DFT results

Sc9Ni5Ge8 (Immm) was studied in r²SCAN, where its mean interband ε2 from 800 to 2500 nm equals 31.

Within r²SCAN, trigonal La2Au4ZnBi (P-3m1, #164) is found to have a mean interband ε2 from 800 to 2500 nm of 38.

Within r2SCAN+rVV10, rhombohedral CeEuP2 (R-3m, #166) is found to have a mean interband ε2 from 800 to 2500 nm of 11.

tetragonal Ta4NiGe (I422, #97) was studied in r²SCAN, where its mean interband ε2 from 800 to 2500 nm equals 46.

Sr2Pd15Bi2 (R-3m) was studied in r²SCAN, where its mean interband ε2 from 800 to 2500 nm equals 54.

rock-salt CdTe (Fm-3m, #225) was studied in r2SCAN+rVV10, where its mean interband ε2 from 800 to 2500 nm equals 0.03.

triclinic W4Al11 (P-1, #2) was studied in r²SCAN, where its mean interband ε2 from 800 to 2500 nm equals 18.

Within r²SCAN, tetragonal Fe4Pt5Al (P4/mmm, #123) is found to have a mean interband ε2 from 800 to 2500 nm of 24.

Within r²SCAN, TiFeIr2 (P4/mmm) is found to have a mean interband ε2 from 800 to 2500 nm of 39.

rhombohedral RhPt (R-3m, #166) was studied in r²SCAN, where its mean interband ε2 from 800 to 2500 nm equals 79.

BaAu2P (I-4m2) was studied in r2SCAN+rVV10, where its mean interband ε2 from 800 to 2500 nm equals 5.5.

Within r²SCAN, tetragonal Ag12Zn3Ga (P4/mmm, #123) is found to have a mean interband ε2 from 800 to 2500 nm of 25.

orthorhombic Ni2Pt2Cu (Immm, #71) was studied in r²SCAN, where its mean interband ε2 from 800 to 2500 nm equals 66.

Within r²SCAN, tetragonal SrPd8Cu4 (I4/mmm, #139) is found to have a mean interband ε2 from 800 to 2500 nm of 37.

monoclinic Mg3Zn2As4 (C2/m, #12) was studied in r²SCAN, where its mean interband ε2 from 800 to 2500 nm equals 2.7.

hexagonal Sc2Ir3Si (P63/mmc, #194) was studied in r²SCAN, where its mean interband ε2 from 800 to 2500 nm equals 40.

tetragonal Ca2Ga7Al (P-4m2, #115) was studied in r²SCAN, where its mean interband ε2 from 800 to 2500 nm equals 19.

Within r²SCAN, NdPt (Cmcm) is found to have a mean interband ε2 from 800 to 2500 nm of 18.

monoclinic Au4InAl (C2/m, #12) was studied in r²SCAN, where its mean interband ε2 from 800 to 2500 nm equals 38.

Within r²SCAN, monoclinic Ni2AlSi (P21, #4) is found to have a mean interband ε2 from 800 to 2500 nm of 18.

monoclinic Pd8PtSb2 (C2/m, #12) was studied in r²SCAN, where its mean interband ε2 from 800 to 2500 nm equals 48.

monoclinic K3Cu8Se6 (C2/m, #12) was studied in r²SCAN, where its mean interband ε2 from 800 to 2500 nm equals 1.8.

monoclinic TaRh2Te6 (C2/m, #12) was studied in r2SCAN+rVV10, where its mean interband ε2 from 800 to 2500 nm equals 30.

Within r²SCAN, tetragonal ErV2Ga4 (I4/mmm, #139) is found to have a mean interband ε2 from 800 to 2500 nm of 24.

monoclinic Sr2Pt2Ge (C2/c, #15) was studied in r²SCAN, where its mean interband ε2 from 800 to 2500 nm equals 22.

tetragonal Zr2Ir2Sn (P4/mbm, #127) was studied in r²SCAN, where its mean interband ε2 from 800 to 2500 nm equals 55.

tetragonal Zr2TiAgN (P4/mmm, #123) was studied in r²SCAN, where its mean interband ε2 from 800 to 2500 nm equals 27.

hexagonal SrZnGe (P63/mmc, #194) was studied in r²SCAN, where its mean interband ε2 from 800 to 2500 nm equals 8.8.

Within r²SCAN, tetragonal TbCr2Si2 (I4/mmm, #139) is found to have a mean interband ε2 from 800 to 2500 nm of 19.

Within r2SCAN+rVV10, tetragonal MgCuSn2As4 (I-4, #82) is found to have a mean interband ε2 from 800 to 2500 nm of 6.7.

ScVGe (P4/nmm) was studied in r²SCAN, where its mean interband ε2 from 800 to 2500 nm equals 23.

tetragonal Mg2Rh2Ge (P4/mbm, #127) was studied in r²SCAN, where its mean interband ε2 from 800 to 2500 nm equals 11.